DFT results

Task: estimate the r2SCAN+U result for Rh4Ga2FeMnO12 (space group P-6m2).
Answer: bulk modulus B 222 GPa

Q: What does PBEsol give for CuCo3O (space group Pm-3m)?
A: The bulk modulus B is 214 GPa.